{"compound": "L12 SnNi₃", "system": "vanadium-for-Sn substitution, 1-in-8 replacement", "method": "PET-OMat-S (machine-learned potential)", "substitution energy [eV]": -0.1}
{"compound": "monoclinic ZnSn₂PbS₄", "space_group": "Cm", "system": "under biaxial strain of +3% in the (100) plane", "method": "r2SCAN", "longest distance from Pb to its first shell of neighbours [Å]": 3.414, "strain normal to the (100) plane [%]": -3.127}
{"compound": "rhombohedral Co₇MnAs₂₄", "space_group": "R3̄", "method": "r2SCAN", "largest atomic moment [μB]": 2.46, "magnetisation [T]": 0.04, "size of the spin polarisation at Fermi level [%]": 98, "lead of parallel spins over the best other order [meV per magnetic atom]": 6}
{"compound": "InGaP₂(112) [zincblende (110)] covered by Ga₂AsP(100) [zincblende (110)], fit 3", "method": "r²SCAN+rVV10 with dielectric-dependent hybrid r²SCAN band edges", "remark": "not checked against measurements", "valence offset (film less substrate) [eV]": 0.18, "conduction offset (film less substrate) [eV]": 0.13}
{"compound": "orthorhombic Zn₄ScY₅", "space_group": "Pmmm", "method": "r2SCAN", "shear modulus [GPa]": 36.6, "Young's modulus [GPa]": 91.1, "Poisson ratio": 0.24, "density [g/cm³]": 5.18, "hydrostatic bulk modulus [GPa]": 59.4, "universal anisotropy index": 0.55}
{"compound": "a-As₂₂Te₇₈", "method": "r²SCAN+rVV10", "remark": "a learned potential made the glass; this method failed its lab check; its conductivities tend to be low", "Allen-Feldman thermal conductivity (100 K) [W/(m K)]": 0.124, "Allen-Feldman thermal conductivity (150 K) [W/(m K)]": 0.128, "Allen-Feldman thermal conductivity (200 K) [W/(m K)]": 0.129, "Allen-Feldman thermal conductivity (250 K) [W/(m K)]": 0.130, "Allen-Feldman thermal conductivity (400 K) [W/(m K)]": 0.131, "Allen-Feldman thermal conductivity (500 K) [W/(m K)]": 0.131}
{"compound": "triclinic NbAg₂RbCl₈", "space_group": "P1̄", "method": "r²SCAN+rVV10 shifted to the HSE06 gap", "calculated onset above band gap [eV]": 0.01, "onset of direct absorption at 10 per μm [eV]": 1.54, "direct absorption at 589 nm [per μm]": 9.5, "efficiency of an ideal solar cell 0.5 μm thick by direct absorption [%]": 31.3}
{"compound": "monoclinic ZnRh₂Mg₈", "space_group": "C2/m", "method": "r2SCAN", "width of hyperbolic range [eV]": 0.00, "mean interband ε2 from 800 to 2500 nm": 47}
{"compound": "orthorhombic Ge₂Sn₂Se₃Te", "space_group": "Amm2", "method": "r²SCAN+rVV10", "density [g/cm³]": 5.972, "mean distance to the nearest neighbour [Å]": 2.649, "lattice constant a [Å]": 8.430, "lattice constant b [Å]": 4.223, "lattice constant c [Å]": 11.67, "mean distance from Ge to its 5 nearest neighbours [Å]": 2.901}
{"compound": "rhombohedral BiLiP₂Se₆", "space_group": "R3̄", "method": "r²SCAN+rVV10", "quadrupole coupling size (Bi) [MHz]": 26.3, "highest NQR line (Bi) [MHz]": 4.39}
{"compound": "trigonal SrSbAs", "space_group": "P3m1", "method": "AM05", "volume [Å³/atom]": 29}
{"compound": "Cs4BaP6O18", "space_group": "P31c", "method": "r2SCAN", "electrons per atom (filled shells, Cs 5p)": 6.0, "band centre from the valence band top (filled shells, Cs 5p) [eV]": -5.63, "electrons per atom (filled shells, Ba 5p)": 6.0, "band centre from the valence band top (filled shells, Ba 5p) [eV]": -9.32, "electrons per atom (filled shells, P 3p)": 1.2, "band centre from the valence band top (filled shells, P 3p) [eV]": -5.13}